First-principles data

compound  symmetry  theory  remark  result
Sr4Hf3O10  I4/mmm  an optimally tuned hybrid with spin-orbit coupling  -  calculated band gap 6.14 eV
monazite-type CaSO4  P21/c  DFT (r2SCAN)  -  electron density of states mass 0.52 m_e; effective density of conduction states at 300 K 9.4e+18 per cm³; distance to the next conduction band 0.48 eV; hole mass 6.4 m_e; hole density of states mass 8.0 m_e; effective density of valence states at 300 K 5.7e+20 per cm³
LaBiSnO6  P-31c  DFT (r2SCAN)  -  gap slope with pressure 34.6 meV/GPa; calculated gap slope with log volume -4.25 eV; hydrostatic bulk modulus 123 GPa
amorphous Sb5S73Te22  -  r2SCAN+rVV10  a learned potential made the glass; this method failed its lab check; its conductivities tend to be low  Allen-Feldman thermal conductivity (600 K) 0.148 W/(m K)
La6Ge2SbTe3  C2/m  r2SCAN+rVV10  -  states at the Fermi level per eV per atom of its element (Te 5s) 0.001; states at the Fermi level per eV per atom of its element (Te 5p) 0.042
RbYbZrF7  Cmcm  DFT (r2SCAN)  -  electron mass (along c) 5.6 m_e; electron mass (along b) 17 m_e; electron mass (along a) 46 m_e
V2C  P-3m1  hybrid DFT (HSE06)  doubtful  mean Fermi velocity 3.114 10⁵ m/s
Ag2ZnGeSe4  I-4  DFT (r2SCAN)  -  vibrational free energy (50 K) 23 meV/atom; vibrational free energy (100 K) 16 meV/atom; vibrational free energy (200 K) -10 meV/atom; vibrational free energy (298 K) -48 meV/atom; vibrational free energy (600 K) -208 meV/atom; vibrational free energy (1000 K) -480 meV/atom